DFT results

## tetragonal In₃Al₂B₂N₇ (I4mm)
AM05 results
density of states within about 0.4 eV of the Fermi level: 0.141 states/eV per atom

## La2Ni3Ga2 (P21/m)
hybrid DFT (HSE06) results
density of states within about 0.4 eV of the Fermi level: 0.499 states/eV per atom

## orthorhombic TiNbMnRu (Cmm2)
DFT (LDA) results
density of states within about 0.4 eV of the Fermi level: 0.433 states/eV per atom

## monoclinic Zr₂Ti₅NiSi₈ (Pm)
DFT (LDA) results
density of states within about 0.4 eV of the Fermi level: 0.552 states/eV per atom

## rhombohedral VHfTaS₆ (R3)
GAM results
density of states within about 0.4 eV of the Fermi level: 0.388 states/eV per atom
spin polarisation near the Fermi level: 93.13 %
largest spin moment on one atom: 1.838 μB

## TiNi6Zn (P4/mmm), neutral Zn vacancy, 32-atom cell
TM results
density of states within about 0.4 eV of the Fermi level: 0.815 states/eV per atom
spin polarisation near the Fermi level: -39.01 %
net spin moment of the cell: 6.338 μB
largest spin moment on one atom: 0.366 μB

## TaMnS4 (P2/m)
hybrid DFT (HSE06) results
density of states within about 0.4 eV of the Fermi level: 0.194 states/eV per atom
spin polarisation near the Fermi level: 70.67 %
largest spin moment on one atom: 3.886 μB

## orthorhombic Fe₅Pt₆Ni (Cmmm), neutral V_Fe defect (site 1 of 3), 36 atoms per supercell
DFT (r2SCAN) results
density of states within about 0.4 eV of the Fermi level: 0.613 states/eV per atom
spin polarisation near the Fermi level: -53.40 %
net spin moment of the cell: 55.47 μB
largest spin moment on one atom: 3.478 μB

## tetragonal MgIr₂O₆ (P4₂/mnm)
LAK results
density of states within about 0.4 eV of the Fermi level: 0.471 states/eV per atom

## orthorhombic La₄GePTe₂ (Imma), ordering with Imma symmetry, 62% of pairs unlike
DFT (r2SCAN) results
density of states within about 0.4 eV of the Fermi level: 0.358 states/eV per atom
energy relative to the P2/m order: 38.98 meV/atom

## monoclinic NbMo₃S₆Se₂ (Pm)
r2SCAN+D3(BJ) results
density of states within about 0.4 eV of the Fermi level: 0.306 states/eV per atom

## permingeatite (Cu₃SbSe₄), Mn_Sb defect, 1 of 4 replaced
vdW-DF-cx results
density of states within about 0.4 eV of the Fermi level: 0.459 states/eV per atom
spin polarisation near the Fermi level: 8.05 %
net spin moment of the cell: 3.105 μB
largest spin moment on one atom: 3.634 μB

## monoclinic TaTiVSnS₈ (P2/m)
rev-vdW-DF2 results
density of states within about 0.4 eV of the Fermi level: 0.388 states/eV per atom
spin polarisation near the Fermi level: 39.17 %
largest spin moment on one atom: 1.338 μB

## tetragonal FePt₂Ni (P4/mmm), Ge_Fe defect, 1 of 8 replaced
DFT-PBEsol results
density of states within about 0.4 eV of the Fermi level: 0.911 states/eV per atom
spin polarisation near the Fermi level: -51.32 %
net spin moment of the cell: 33.95 μB
largest spin moment on one atom: 3.192 μB

## tetragonal Mg₄Ga₄PN₃ (I4mm)
BEEF-vdW results
density of states within about 0.4 eV of the Fermi level: 0.170 states/eV per atom

## orthorhombic Ca₂Pd₃AuGa₄ (C222), Sn_Ga defect (site 2 of 3), 1 of 12 replaced
HSE12s results
remark: doubtful: the cells may differ in a second way, such as a distortion that only some of them made, so their differences needn't come from the stated change
density of states within about 0.4 eV of the Fermi level: 0.415 states/eV per atom

## trigonal Pt₂In₃ (P3̄m1), Mn_Pt defect, 1 of 12 replaced
DFT (r2SCAN) results
density of states within about 0.4 eV of the Fermi level: 0.268 states/eV per atom
spin polarisation near the Fermi level: -10.05 %
net spin moment of the cell: 3.731 μB
largest spin moment on one atom: 3.990 μB

## tetragonal Y₄Ni₃Bi₈ (P4̄m2), neutral Niᵢ defect, 30 atoms per supercell
optB86b-vdW results
density of states within about 0.4 eV of the Fermi level: 0.579 states/eV per atom

## B2 RuAl
MS-B86bl results
density of states within about 0.4 eV of the Fermi level: 0.752 states/eV per atom

## Li3Zn5Ag6 (Amm2)
DFT (LDA) results
density of states within about 0.4 eV of the Fermi level: 0.284 states/eV per atom

## tetragonal Y₂ZnSb₄ (P4̄m2)
DFT (r2SCAN) results
density of states within about 0.4 eV of the Fermi level: 0.275 states/eV per atom

## C14 TaCo2 (P63/mmc), +0.5% biaxial strain in the (0001) plane
mBEEF results
density of states within about 0.4 eV of the Fermi level: 1.290 states/eV per atom

## orthorhombic SrPtGeSi₂ (Fmm2)
DFT (r2SCAN) results
density of states within about 0.4 eV of the Fermi level: 0.291 states/eV per atom
highest zone-centre vibration of the computed cell: 403.2 cm⁻¹

## rhombohedral BaSrZn₂ (R3m), neutral Znᵢ defect, 28 atoms per supercell
optPBE-vdW results
density of states within about 0.4 eV of the Fermi level: 0.975 states/eV per atom